Calculations on NaHCl<sub>2</sub> in #166 with r2SCAN shifted to the HSE06 gap yield an E<sub>onset</sub> (direct absorption, α = 1/μm) of 6.84 eV, a computed absorption threshold measured from the band-gap energy of 0.04 eV, an E<sub>onset</sub> (direct absorption, α = 10/μm) of 7.43 eV, a coefficient of direct absorption for 589 nm light of 0.00 per μm and an ideal solar cell efficiency for a 0.5 μm thick absorber with direct absorption only of 0.0 %.
With r2SCANh, we obtain for MgZrO<sub>3</sub> in #161 an ε<sub>inf</sub> of 3.85, a lowest zone-center optical phonon frequency of 202 cm-1 and a highest Γ-point phonon frequency including LO–TO splitting of 768 cm-1.
Calculations on RbBiNiCl<sub>6</sub> in #149 with r2SCAN+U+rVV10 yield an energy above the hull (EAH) of 47 meV atom⁻¹, a ρ of 3.43 g/cm^3 and a formation energy with SOC of -1.296 eV/atom.
Calculations on Zr4RuPd in P4/mmm with DFT (r2SCAN) yield a root-mean-square Fermi speed ⟨v_F²⟩^(1/2) of 3.76 10⁵ m/s, a plasma frequency ω<sub>p</sub> along a of 4.45 eV, an intraband plasma frequency for b-axis polarisation of 4.45 eV and a c-axis plasma frequency of 3.08 eV.
With DFT (r2SCAN), we obtain for PbZrF<sub>6</sub> in #67 a ∂E<sub>g</sub>/∂p of 41.1 meV/GPa, a computed bandgap volume deformation potential α<sub>V</sub> of -3.00 eV, a computed direct-gap volume deformation potential a<sub>V</sub> of -3.41 eV and a bulk modulus −V(∂P/∂V) of 72.9 GPa.
With DFT (r2SCAN), we obtain for Sr<sub>2</sub>YPd<sub>4</sub>Sn<sub>3</sub> in #115 a C11 of 111 GPa, a C12 of 49.6 GPa, a C13 of 65.0 GPa, a C33 of 111 GPa and a C66 of 28.7 GPa.
Calculations on HfSiTe in #129 with G₀W₀@r2SCAN yield a τ<sub>e</sub> at 2 eV (G₀W₀) of 9.0 fs, a λ<sub>IMFP</sub> of electrons at an energy of 2 eV (G0W0) of 3.9 nm, a λ<sub>IMFP</sub> of electrons at an energy of 5 eV (G0W0) of 1.2 nm, a G0W0 quasiparticle lifetime of holes 2 eV below the Fermi level of 10.5 fs and a hot-hole inelastic mean free path λ<sub>h</sub> at 2 eV from one-shot GW of 4.8 nm.
With DFT (r2SCAN), we obtain for ordered Mg<sub>0.75</sub>Zn<sub>0.25</sub>O in #65 (external pressure of 2 GPa) a lattice constant a of 5.937 Å, a unit-cell parameter b of 8.399 Å, a c lattice constant of 2.973 Å, a ρ of 4.531 g/cm^3, an average nearest-neighbor distance of 2.088 Å and a smallest first-neighbour distance of oxygen of 2.075 Å.